monoclinic CoMn2F6 (space group C2/m)
functional: r2SCAN+U
total spin moment: 0.00 μB per formula unit

monoclinic Ti3O4F4 (space group Pm)
functional: DFT (r2SCAN)
total spin moment: 0.00 μB per formula unit

rhombohedral LiRuO3 (space group R3c)
functional: DFT (r2SCAN)
total spin moment: 0.00 μB per formula unit

tetragonal MnCl2 (space group P42/nmc)
functional: PBE0
remark: not the ground state
total spin moment: 5.00 μB per formula unit

CaWON2 (space group P32)
functional: rev-vdW-DF2
total spin moment: 0.00 μB per formula unit

tetragonal FePd6Au (space group P4/mmm)
functional: DFT-LDA
total spin moment: 4.66 μB per formula unit

L10 PtFe
functional: DFT (PBEsol)
total spin moment: 3.21 μB per formula unit

Mg2NiO3 (space group Immm)
functional: hybrid DFT (HSE06)
total spin moment: 0.00 μB per formula unit